At the DFT (r2SCAN) level, CCrMo [P3m1] shows a unit cell volume (9 atoms) of 100.6 Å³ and a volume per atom of 11.18 Å³. At the DFT (r2SCAN) level, LaCs₂I₃Br₂ [No. 63] shows a unit cell volume of 1385 Å³, a number of formula units Z of 4 and a volume per atom of 43.28 Å³. At the r2SCAN+U level, BaThO3 [Pnma] shows a unit cell volume of 365.6 Å³, a number of atoms in the cell of 20 and a volume per atom of 18.28 Å³. At the DFT (r2SCAN) level, WLi₄O₅ [No. 79] shows a unit cell volume (Z = 2) of 176.8 Å³ and a volume per atom of 8.840 Å³. At the DFT (r2SCAN) level, antiperovskite SnBa₃O shows a unit cell volume of 163.4 Å³ and a number of atoms in the cell of 5. According to DFT (r2SCAN), Hf2ZrTi3Nb3Ga3 [Cmm2] has a unit cell volume of 431.2 Å³ and a number of formula units Z of 2. According to DFT (r2SCAN), Co₂₀Mn₃B₆ [No. 225] has a unit cell volume (116 atoms) of 1136 Å³ and a volume per atom of 9.790 Å³. At the r2SCAN+U level, Mg2MnWO6 [R3] shows a unit cell volume (hexagonal axes) of 324.9 Å³ and a number of atoms in the cell of 30. At the PET-MAD-S 1.6 (machine-learned potential) level, Al₄Sb₃As [No. 215] shows a unit cell volume (8 atoms) of 222.4 Å³ and a volume per atom of 27.80 Å³. According to optPBE-vdW, AlGaN2 [P-3m1] has a unit cell volume of 109.5 Å³, a number of formula units Z of 3 and a volume per atom of 9.123 Å³. At the PET-MAD-S 1.6 (machine-learned potential) level, titanium(II) sulfide [No. 194] shows a unit cell volume of 59.67 Å³ and a number of atoms in the cell of 4. At the DFT (r2SCAN) level, Li₂SiTeO₆ [No. 5] shows a unit cell volume (Z = 2) of 202.8 Å³. At the DFT (r2SCAN) level, In5Cu [P-3m1] shows a unit cell volume (Z = 1) of 141.7 Å³. According to PBE+D3(BJ), B4N3P [R-3m] has a unit cell volume (hexagonal axes) of 524.8 Å³, a number of formula units Z of 6 and a volume per atom of 10.93 Å³. According to DFT (PBEsol), Hf₃Si₅C₄Ge₄ [No. 6] has a unit cell volume (16 atoms) of 234.7 Å³. At the DFT (PBE) level, MgZnO2 [P3m1] shows a unit cell volume (12 atoms) of 147.2 Å³. At the DFT (r2SCAN) level, Sn₂Hf₄SiGeO₁₆ [No. 115] shows a unit cell volume of 291.1 Å³ and a number of atoms in the cell of 24. At the r2SCAN+SOC level, Cd5HgS4Te2 [P1] shows a unit cell volume (12 atoms) of 340.4 Å³ and a volume per atom of 28.37 Å³. At the DFT (PBE) level, zirconium monocarbide [No. 186] shows a unit cell volume (8 atoms) of 122.6 Å³ and a volume per atom of 15.32 Å³. At the DFT (r2SCAN) level, In₃Hg₈Li₂ [No. 65] shows a unit cell volume (Z = 2) of 636.2 Å³. According to DFT (r2SCAN), RhNi₃S₆ [No. 146] has a unit cell volume (hexagonal axes) of 462.3 Å³ and a number of atoms in the cell of 30. According to DFT (PBEsol), Pb2ZrTiO6 [Imm2] has a unit cell volume of 266.4 Å³, a number of atoms in the cell of 20 and a volume per atom of 13.32 Å³. According to DFT (r2SCAN), CdZnTe₂ [No. 26] has a unit cell volume of 254.4 Å³, a number of formula units Z of 2 and a volume per atom of 31.80 Å³. According to hybrid DFT (HSE06), W₂MoHfSi₄ [No. 47] has a unit cell volume of 119.6 Å³, a number of formula units Z of 1 and a volume per atom of 14.94 Å³. At the DFT (r2SCAN) level, Ta₇Ba₄O₁₅ [No. 123] shows a unit cell volume (26 atoms) of 350.0 Å³. At the DFT (r2SCAN) level, kappa-CoW₄Hf₉ shows a unit cell volume (28 atoms) of 549.1 Å³. According to DFT (r2SCAN), GaInPSb [No. 8] has a unit cell volume of 434.1 Å³ and a number of atoms in the cell of 16. At the DFT (r2SCAN) level, ZnCd₂MgTe₄ [No. 160] shows a unit cell volume (hexagonal axes) of 796.7 Å³, a number of formula units Z of 3 and a volume per atom of 33.20 Å³. According to r2SCAN+rVV10, Zn3Se3·8H2O [P21] has a unit cell volume of 652.8 Å³ and a number of atoms in the cell of 60. According to optB88-vdW, AgSb [No. 11] has a unit cell volume (4 atoms) of 91.66 Å³ and a volume per atom of 22.92 Å³. According to LAK, LiKS [No. 129] has a unit cell volume of 129.2 Å³, a number of atoms in the cell of 6 and a volume per atom of 21.53 Å³. According to DFT (r2SCAN), HgAuCs [No. 121] has a unit cell volume (24 atoms) of 841.4 Å³.